Simulation summary

Task: estimate the r²SCAN result for KO<sub>3</sub> (potassium ozonide) (I4/mcm).
Answer: vibrational entropy at 50 K 16.0 J/(mol K), vibrational entropy at 100 K 46.8 J/(mol K), vibrational entropy at 200 K 91.6 J/(mol K), vibrational entropy at 298 K 122.0 J/(mol K), vibrational entropy at 600 K 182.0 J/(mol K) and vibrational entropy at 1000 K 230.4 J/(mol K)

Task: estimate the r²SCAN result for Sc<sub>8</sub>P<sub>4</sub>Se<sub>3</sub> (C2/m).
Answer: formation energy relative to the convex hull 62 meV atom⁻¹, cohesion energy 5.22 eV atom⁻¹, Fermi-level density of states 0.46 per eV per atom, bare Sommerfeld coefficient 16.2 mJ/(mol K²) and density 3.92 g/cm3

Q: What does r²SCAN, harmonic, at constant volume give for Mg<sub>2</sub>GeO<sub>4</sub> (magnesium orthogermanate) (P-3m1)?
A: The molar heat capacity at constant volume at 298 K (harmonic, r²SCAN) is 126.0 J/(mol K).

Q: What does r²SCAN give for RbSmC<sub>2</sub>O<sub>6</sub> (C2/c)?
A: The vibrational entropy at 50 K is 26 J/(mol K), the vibrational entropy at 100 K is 76 J/(mol K), the vibrational entropy at 200 K is 157 J/(mol K), the vibrational entropy at 298 K is 217 J/(mol K), the vibrational entropy at 600 K is 348 J/(mol K) and the vibrational entropy at 1000 K is 460 J/(mol K).

Q: What does r²SCAN+rVV10 give for amorphous Si–Te (20 at.% Si and 80 at.% Te) (remark: a learned potential made the glass)?
A: The vibrational entropy (300 K) is 5.48 k_B per atom and the phonon zero-point energy is 24.9 meV atom⁻¹.

Q: What does r²SCAN give for PtRh<sub>3</sub>Mn (P2<sub>1</sub>/m)?
A: The formation energy relative to the convex hull is 77 meV atom⁻¹, the cohesion energy is 5.27 eV atom⁻¹, the Fermi-level density of states is 1.10 per eV per atom, the bare Sommerfeld coefficient is 12.95 mJ/(mol K²), the density is 13.21 g/cm3 and the spin-orbit-corrected formation energy per atom is -0.225 eV atom⁻¹.

Task: estimate the r²SCAN+rVV10 result for amorphous Zn60Sn23In17 oxide (remark: a learned potential made the glass).
Answer: vibrational entropy (300 K) 2.71 k_B per atom and phonon zero-point energy 60.7 meV atom⁻¹

Task: estimate the r²SCAN result for amorphous Co<sub>0.67</sub>Ti<sub>0.1</sub>B<sub>0.05</sub>P<sub>0.18</sub> (remark: a learned potential made the glass).
Answer: vibrational entropy (300 K) 3.19 k_B per atom and phonon zero-point energy 44.0 meV atom⁻¹

Q: What does PBEsol+DMFT give for W<sub>3</sub>Ti<sub>2</sub> (R-3m)?
A: The electronic specific-heat coefficient γ is 14.415 mJ/(mol K²).

Task: estimate the PBEsol+DMFT result for MnHfC (P-62m) (under biaxial strain of -1.6% in the (0001) plane).
Answer: electronic specific-heat coefficient γ 7.938 mJ/(mol K²)

Task: estimate the PET-MAD, harmonic, at constant volume, on a structure that the potential relaxed and DFT didn't result for NbNi3P3 (Pbam).
Answer: harmonic phonon heat capacity at 298 K calculated with a machine-learned potential 154.0 J/(mol K)

Task: estimate the r²SCAN result for Ba3In11 (Immm).
Answer: formation energy relative to the convex hull 43 meV atom⁻¹, cohesion energy 2.81 eV atom⁻¹, Fermi-level density of states 0.41 per eV per atom, bare Sommerfeld coefficient 13.6 mJ/(mol K²) and density 6.60 g/cm3

Q: What does r²SCAN give for In<sub>4</sub>AuSr<sub>5</sub> (P4/mmm)?
A: The formation energy relative to the convex hull is 43 meV atom⁻¹, the cohesion energy is 2.77 eV atom⁻¹, the Fermi-level density of states is 0.56 per eV per atom, the bare Sommerfeld coefficient is 13.3 mJ/(mol K²), the density is 5.65 g/cm3 and the spin-orbit-corrected formation energy per atom is -0.574 eV atom⁻¹.

Q: What does r²SCAN give for V<sub>2</sub>HfH<sub>4</sub> (I4<sub>1</sub>/a)?
A: The formation energy relative to the convex hull is 38 meV atom⁻¹, the cohesion energy is 3.93 eV atom⁻¹, the Fermi-level density of states is 0.44 per eV per atom, the bare Sommerfeld coefficient is 7.21 mJ/(mol K²), the density is 8.33 g/cm3 and the spin-orbit-corrected formation energy per atom is -0.350 eV atom⁻¹.

Q: What does r²SCAN+U+rVV10 give for LiSrMnBr6 (P312)?
A: The formation energy relative to the convex hull is 95 meV atom⁻¹, the Fermi-level density of states is 0.63 per eV per atom, the bare Sommerfeld coefficient is 13.32 mJ/(mol K²) and the density is 4.03 g/cm3.

Task: estimate the r²SCAN result for Ga<sub>2</sub>Ru<sub>2</sub>YLa (P-3m1).
Answer: formation energy relative to the convex hull 116 meV atom⁻¹, cohesion energy 4.88 eV atom⁻¹, Fermi-level density of states 0.61 per eV per atom, bare Sommerfeld coefficient 8.58 mJ/(mol K²) and density 7.53 g/cm3

Q: What does r²SCAN give for Cd3ZnS4 (P-43m)?
A: The vibrational entropy at 50 K is 44.0 J/(mol K), the vibrational entropy at 100 K is 105.6 J/(mol K), the vibrational entropy at 200 K is 206.4 J/(mol K), the vibrational entropy at 298 K is 276.8 J/(mol K), the vibrational entropy at 600 K is 410.4 J/(mol K) and the vibrational entropy at 1000 K is 511.2 J/(mol K).

Task: estimate the r²SCAN result for V<sub>5</sub>C<sub>2</sub> (C2/c).
Answer: formation energy relative to the convex hull 42 meV atom⁻¹, cohesion energy 5.96 eV atom⁻¹, Fermi-level density of states 0.39 per eV per atom, bare Sommerfeld coefficient 6.44 mJ/(mol K²) and density 6.25 g/cm3

Task: estimate the r²SCAN result for Sr2SbO2Se2 (C2/m).
Answer: formation energy relative to the convex hull 138 meV atom⁻¹, cohesion energy 4.33 eV atom⁻¹, Fermi-level density of states 0.28 per eV per atom, bare Sommerfeld coefficient 4.69 mJ/(mol K²), density 5.22 g/cm3 and spin-orbit-corrected formation energy per atom -1.918 eV atom⁻¹

Task: estimate the r²SCAN, quasi-harmonic to first order, at constant pressure, with the electrons' part, if any result for GdScO3 (Pnma).
Answer: C<sub>p</sub>(300 K) from r2SCAN 101.0 J/(mol K)

Q: What does r²SCAN give for amorphous Mo72Al28 (remark: a learned potential made the glass; some cells are partly ordered)?
A: The vibrational entropy (300 K) is 3.58 k_B per atom and the phonon zero-point energy is 37.5 meV atom⁻¹.

Q: What does r²SCAN give for Ir<sub>7</sub>Ti (Fm-3m)?
A: The formation energy relative to the convex hull is 0.0 meV atom⁻¹, the cohesion energy is 7.23 eV atom⁻¹, the Fermi-level density of states is 0.57 per eV per atom, the bare Sommerfeld coefficient is 10.80 mJ/(mol K²), the density is 20.31 g/cm3 and the spin-orbit-corrected formation energy per atom is -0.406 eV atom⁻¹.

Q: What does r²SCAN give for NbCu<sub>3</sub>Se<sub>3</sub>S (R3m)?
A: The heat capacity at constant volume (50 K) is 60.8 J/(mol K), the heat capacity at constant volume (100 K) is 124.8 J/(mol K), the heat capacity at constant volume (200 K) is 172.0 J/(mol K), the heat capacity at constant volume (298 K) is 185.6 J/(mol K), the heat capacity at constant volume (600 K) is 196.0 J/(mol K) and the heat capacity at constant volume (1000 K) is 198.4 J/(mol K).

Q: What does r²SCAN give for Au2Al with Cu on 6 of 16 Au sites?
A: The reaction volume change ΔV/V<sub>0</sub> (elements → compound) is -3.58 %, the formation enthalpy ΔH<sub>f</sub> is -0.296 eV/atom and the energy relative to the lowest-energy decomposition products is -0.0029 eV/atom.